Calculations on As2 N3 Sr8 (space group C2/m) with r2SCAN+rVV10 yield a saturation magnetisation μ_0M_s of 0.027 T and a spin polarization at the Fermi level of 57 %. Calculations on F6 Mg1 Mn1 (space group R-3) with r2SCAN+U (remark: the magnetic order is undecided) yield a saturation magnetisation μ_0M_s of 0.37 T and an energy of the lowest non-ferromagnetic order relative to the ferromagnetic state of 0.0 meV per magnetic atom. With r2SCAN+U, we obtain for C6 Ca3 F2 Mn1 Na6 O18 (space group P1) a saturation magnetisation μ_0M_s of 0.14 T. With r2SCAN+rVV10, we obtain for As2 Na1 Pd2 Rb3 (space group Pm) a saturation magnetisation μ_0M_s of 0.022 T and a spin polarization at the Fermi level of -6 %.